Calculated properties

BEEF-vdW gives the strontium copper germanide SrCuGe (#194) a unit cell volume (Z = 2) of 146.5 Å³.
HSE06+D3(BJ) predicts that Pt2Se3Te3Zr (#156) has a unit cell volume of 201.2 Å³ and a number of formula units Z of 1.